With r2SCAN+DMFT at 600 K with a fixed double counting, paramagnetic, from the conductivity under 0.5 eV, we obtain for Ni₂Co₁₅Ho₂ (R3̄m, rhombohedral) a plasma energy of the conductivity under 0.5 eV by DMFT of 5.22 eV.